Calculated properties

Formula  Space group  Method  Result
Na2CuGaF7  C2/c  r²SCAN+U  largest sphere-integrated spin magnetisation 0.82 μ_B; average spin splitting in the highest 1 eV of occupied states 0.013 eV; average spin splitting in the lowest 1 eV of unoccupied states 0.015 eV; energy of the lowest competing magnetic order relative to the lowest altermagnetic order 0.0 meV per magnetic atom
Li2ReO3  R-3c  r2SCAN meta-GGA  largest sphere-integrated spin magnetisation 1.27 μ_B; average spin splitting in the highest 1 eV of occupied states 0.039 eV; average spin splitting in the lowest 1 eV of unoccupied states 0.047 eV; energy of the lowest competing magnetic order relative to the lowest altermagnetic order 83 meV per magnetic atom
Sr5IrSnN2  P4/mmm  r²SCAN+rVV10  largest sphere-integrated spin magnetisation 0.66 μ_B
Fe5 Na3 O9  C2/c, No. 15  r²SCAN+U  largest sphere-integrated spin magnetisation 3.98 μ_B; average spin splitting in the highest 1 eV of occupied states 0.020 eV; average spin splitting in the lowest 1 eV of unoccupied states 0.008 eV